Simulation summary

Sc₂IrPtGa₄ (space group Amm2); r2SCAN; calculated energy gap including spin-orbit interaction: 0.00 eV
Ti₂Pd₂Au₂InAl (space group P-4m2); r2SCAN; calculated energy gap including spin-orbit interaction: 0.00 eV